Formula & Symmetry & Method & Remark & Result \\
\hline
AuAgIn2 & Pm & N12 & - & unit cell volume 82.16 Å³; number of formula units Z 1 \\
YAlN$_2$ & P3m1, #156 & DFT (LDA) & - & volume of the conventional unit cell 55.32 Å³; number of formula units Z 1; volume per atom 13.83 Å³ \\
Tl3CrWCl9 & R3m & DFT (r2SCAN) & - & unit cell volume (hexagonal axes) 1107 Å³; number of formula units Z 3; volume per atom 26.36 Å³ \\
Ca$_3$Y$_3$P$_3$Te$_2$S & Cm, #8 & MACE-MPA-0 (machine-learned potential) & - & cell volume V (Z = 2) 625.8 Å³ \\
In$_6$As$_5$N & P31m, #157 & DFT (PBEsol) & - & volume of the unit cell 306.7 Å³; number of formula units Z 1; volume per atom 25.55 Å³ \\
Na$_4$NiPtSe$_4$ & Cm, #8 & MACE-MPA-0 (machine-learned potential) & - & volume of the conventional unit cell (20 atoms) 447.0 Å³; volume per atom 22.35 Å³ \\
FePdBr$_5$ & C2/c, #15 & r2SCAN+U+rVV10 & - & cell volume V (Z = 4) 859.0 Å³ \\
La$_2$BiTe & R$\bar{3}$m, #166 & DFT (r2SCAN) & - & unit-cell volume (hexagonal axes) 427.4 Å³; number of atoms in the cell 12 \\
U$_2$IrC$_2$ & I4/mmm, #139 & DFT (r2SCAN) & doubtful & volume of the conventional unit cell (10 atoms) 152.8 Å³; volume per atom 15.28 Å³ \\
chalcopyrite BeSnAs$_2$ & I$\bar{4}$2d, #122 & DFT (r2SCAN) & - & cell volume V 355.8 Å³; number of formula units Z 4 \\
HfTiNi$_2$W$_2$ & Imm2, #44 & HSE03 & - & unit cell volume (12 atoms) 184.5 Å³ \\
K$_3$CoV$_2$O$_8$ & C2/m, #12 & PBE+U & - & conventional cell volume (28 atoms) 429.2 Å³ \\
Al$_3$PAs$_2$ & Imm2, #44 & DFT (PBEsol) & - & conventional cell volume 264.4 Å³; number of atoms in the cell 12; volume per atom 22.04 Å³ \\
In$_3$PSb$_2$ & I$\bar{4}$m2, #119 & DFT (r2SCAN) & - & unit cell volume 382.1 Å³; number of formula units Z 2; volume per atom 31.84 Å³ \\
beta-Sb$_2$O$_3$ & - & hybrid DFT (HSE06) & - & unit cell volume 357.0 Å³; number of formula units Z 4 \\
Ca$_2$Mo$_3$O$_8$ & R$\bar{3}$m, #166 & hybrid DFT (HSE06) & - & unit cell volume (hexagonal axes, Z = 6) 958.6 Å³ \\